Computed values

1. AlF6H6KO2 (Pa-3): r2SCAN computed energy gap 7.9 eV
2. Al2Mg2S5 (P-3m1): HSE06 computed energy gap 2.9 eV
3. K3CeBi2Te6 (C2/m): HSE06 computed energy gap 2.4 eV
4. C3GeSiSn (P1): PBEsol computed energy gap 0.0 eV
5. Cd2HgMgSe4 (Pmm2): r2SCAN+D3(BJ)+SOC computed energy gap 0.9 eV
6. CGe3Si4 (P-43m): OFR2 computed energy gap 0.0 eV
7. AlAs: GW (G₀W₀@r2SCAN) computed energy gap 2.5 eV; vs experiment: band gap 2.16 eV (approximate)
8. BaCsO4Pu (I4mm): r2SCAN computed energy gap 0.9 eV
9. Na2O7W2 (Cmce): HSE06 computed energy gap 5.5 eV
10. O4Rb4Ru (C2/m): r2SCAN computed energy gap 0.6 eV
11. rock-salt GaTe, -3% [111] uniaxial strain, lateral dimensions fixed: r2SCAN computed energy gap 0.0 eV; vs experiment: unstrained GaTe (monoclinic, C2/m): band gap 1.7 eV
12. C10H18N2O2 (P-1): r2SCAN+rVV10 computed energy gap 4.6 eV
13. F6Li2Nb (P-31m), (11-20) surface, d_slab = 9.9 Å: PBEsol computed energy gap 0.0 eV
14. BrCs4O12 (Im-3): r2SCAN computed energy gap 0.6 eV
15. GaSiAsSe (R3m): DD-r2SCANH with spin-orbit coupling computed energy gap 1.4 eV
16. Ga2Pt2Rh (P-3m1): LDA (VWN) computed energy gap 0.0 eV
17. Au3ScSn4Sr2 (P-4m2): r2SCAN computed energy gap 0.0 eV
18. MoIr2Zn2 (Cmmm): r2SCAN computed energy gap 0.0 eV
19. MoNb2P6V2W (R3): HSE06 computed energy gap 0.0 eV
20. AuO (C2/c): HSE06 computed energy gap 0.1 eV
21. Hg2MgSe4Zn (R3m), +2.4% [0001] uniaxial strain, lateral dimensions fixed: r2SCAN computed energy gap 0.4 eV
22. Pd4Au3 (Immm), (110) surface, 11.4 Å film: BEEF-vdW computed energy gap 0.0 eV
23. A15 Nb3Sn, ε_[001] = -1.6%, uniaxial: HSE06 computed energy gap 0.0 eV; vs experiment: unstrained Nb3Sn (A15, Pm-3n): band gap 0 eV (a metal, no gap)
24. MgSe5Zn4 (I-4): HSE06 computed energy gap 2.6 eV
25. RbY7Te20 (C2221): HSE06 computed energy gap 0.5 eV
26. Mg5S3Se2 (Cm), under biaxial strain of -1.2% in the (001) plane: PBEsol computed energy gap 2.7 eV
27. FeS (P-6m2), 3 GPa: PBEsol (remark: not the ground state) computed energy gap 0.0 eV; vs experiment: FeS (P-62c): band gap 0.1 eV (p-type)
28. 2H-CuO2Sc: r2SCANh computed energy gap 3.4 eV; vs experiment: CuO2Sc (phase not stated): optical gap 3.3 eV
29. Na3NbO4 (I-43m): HSE06 computed energy gap 5.8 eV
30. Be2GeO7Pm2 (P-421m): HSE06 (remark: 4f levels left out) computed energy gap 6.3 eV
31. CoGdGe3 (Fmm2): v2-sregTM computed energy gap 0.0 eV
32. Rb2UBr5F (Cm): HSE06 computed energy gap 3.2 eV